| compound | space group | functional | result |
|---|---|---|---|
| Ca3Bi2 | R-3 | r²SCAN | cell volume V (hexagonal axes) 1554 Å³; number of formula units Z 9 |
| Mn3TeI4 | R3m | r2SCAN+U+rVV10 | cell volume V (hexagonal axes, Z = 3) 976.3 Å³ |
| WPt3 | R-3m | MACE-MPA-0 (machine-learned potential) | cell volume V (hexagonal axes, Z = 3) 188.6 Å³ |
| CuMnTeO6 | C2 | r2SCAN+U | cell volume V 193.3 Å³; number of atoms in the cell 18 |